Calculated properties

Calculations on Li2MnGeBr6 (R3) with r²SCAN+U+rVV10 yield a net magnetization of 0.00 μ_B/atom.

Calculations on Sc4CoPt3 (I4/mmm) with DFT (r2SCAN) yield a product of resistivity and electron mean free path along the least favourable axis of 13.0 ×10⁻¹⁶ Ω m² and a transport spin polarization of 27 %.

Calculations on the (11-1) surface of monoclinic ZrO2 (P21/c) with DFT (r2SCAN) yield a γ_surf of 1.16 J m-2. When ZrO2 (monoclinic, P21/c) is measured, the mean surface energy is 1.9 J/m² (surface enthalpy, derived from experimental data).

With r²SCAN with HSE06 band edges, we obtain for a Cl_O center in weberite-type Ca2Sb2O7 (8h site at (0, 0.09, 0.27), under the most favorable growth conditions for the defect) (remark: further charges may be stable) an E_form at the VBM (q = -1) of 6.35 eV.

With CCSD(T) embedded in RPA+, we obtain for Ag migration by the interstitial mechanism in HfSiO4 (zircon-type, charge 0, unpaired electrons: 1) (remark: The program warned of lost_moment; The region's orbitals weren't clearly set apart from the rest in both structures, so the two regions may not be alike; this method missed its lab check) a ΔE_m ([0 0 1] direction) of 0.05 eV.

Calculations on CdSn2Se2Te (P3m1) with MS2 yield a DOS within ~0.2 eV of E_F of 0.033 states/eV per atom.

Calculations on Pd12AlBi3 (P4/mmm) with DFT (r2SCAN) yield a per-atom electron population of the occupied Pd(4d) states of 9.3, an occupied Pd 4d band center relative to the Fermi level of -3.00 eV, a per-atom electron population of the occupied Al(3p) states of 1.9, an occupied Al 3p band center relative to the Fermi level of -4.19 eV, a per-atom electron population of the occupied Bi(6s) states of 1.7 and an occupied Bi 6s band center relative to the Fermi level of -11.52 eV.

Calculations on Ti2Ru8Zn3InGa2 (I4/mmm) with PET-OMat-S (machine-learned potential) yield a bulk elastic modulus of 188 GPa.

Calculations on conduction-band electrons in NaCl-type LaBi with HSE06 + spin-orbit coupling yield a peak thermoelectric power factor per relaxation time at 300 K of 1.6 ×10¹⁰ W/(m K² s), a peak thermoelectric power factor per relaxation time at 600 K of 6.5 ×10¹⁰ W/(m K² s) and a peak thermoelectric power factor per relaxation time at 900 K of 14 ×10¹⁰ W/(m K² s).

Calculations on the La/Ga2AsSb(001) contact with DFT (r2SCAN) yield an interface energy per unit area of -4.08 J m-2.

With r²SCAN+rVV10 and r²SCAN, we obtain for ordered Mg0.5Cd0.5GeAs2 (I-4) (remark: signs depend on the cell's orientation) a piezoelectric modulus d14 of 2.0 pC/N, a piezoelectric modulus d15 of 0.8 pC/N, a piezoelectric modulus d31 of 1.1 pC/N and a piezoelectric modulus d36 of -0.3 pC/N.

Calculations on Sn2TeSe (P21) (temperature: 600, bands: hse06, carriers: electrons, doping: 19) with strained cells' levels (r²SCAN, without spin-orbit coupling) yield a deformation potential constant E_1 for electrons of 4.8 eV.

Calculations on H-phase Ti2AlN with DFT-LDA yield a DOS within ~0.2 eV of E_F of 0.469 states/eV per atom.

With r²SCAN with HSE06 band edges, we obtain for TaN on Cd2SeTe(001) (remark: this method failed a lab check: a barrier's change between two contacts on one III–V crystal; this method failed a lab check: a barrier's change between two nitrides or other such compounds on Si or Ge) a barrier height Φ_Bn of 0.0168 eV and a barrier height Φ_Bp of 1.08 eV.

With optB88-vdW, we obtain for KNa2CaH5 (Immm) (remark: doubtful: it includes the strain energy of another functional's geometry) a ΔH_f of -0.36 eV/atom.

Calculations on WCo (Pmma) with OFR2 yield a DOS within ~0.4 eV of E_F of 0.901 states/eV per atom.